Simulation summary

Crystal & Space group & Functional & Remark & Result \\
\hline
As1 Ge1 H1 Tl2 & P2_1/m & r²SCAN+rVV10 & - & unit cell volume 233.2 Å³; number of formula units Z 2 \\
SnHfO4 & Cc & PET-OMAD-S (machine-learned potential) & - & volume of the conventional unit cell 694.3 Å³; number of atoms in the cell 24 \\
Ba3SrZnAu & Pmm2 & r²SCAN+D4+SOC & - & unit cell volume 247.0 Å³; number of formula units Z 1 \\
Hg1 Mn1 Te2 & R3m & DFT (PBEsol) & not the ground state & unit cell volume (hexagonal axes) 385.1 Å³; number of formula units Z 3 \\
TiTa2AgZnSn2Ge & P4/m & DFT (r2SCAN) & - & unit-cell volume 579.2 Å³; number of formula units Z 4 \\
In1 Pt12 Sn3 & P4/mmm & DFT (r2SCAN) & - & conventional cell volume 260.2 Å³; number of formula units Z 1; volume per atom 16.26 Å³ \\
silicon monoselenide & Cmc2_1 & rev-vdW-DF2 & - & volume of the conventional unit cell (8 atoms) 194.3 Å³ \\
K1 N2 Nb1 & I-42d & SCAN & - & volume of the unit cell (Z = 4) 290.2 Å³ \\
Pd3 Sc2 Y1 & P4/mmm & DFT (PBEsol) & - & unit cell volume (Z = 1) 110.9 Å³ \\
full-Heusler Fe2MnSi & - & r²SCAN+D4 & - & unit cell volume (Z = 4) 171.4 Å³ \\
TiSn2Pt2S10 & P3m1 & r²SCAN+rVV10 & - & unit cell volume 308.7 Å³; number of formula units Z 1 \\
Cu3Au-type HfIr3 & - & RPBE & - & unit cell volume 63.16 Å³; number of formula units Z 1 \\